Q: What does DFT (r2SCAN) give for CdBi2O6 (C2/m)?
A: The cell volume V is 233.7 Å³ and the number of formula units Z is 2.

Q: What does DFT (r2SCAN) give for distrontium stannate (Sr2SnO4) (Pbam)?
A: The volume of the unit cell (14 atoms) is 207.3 Å³.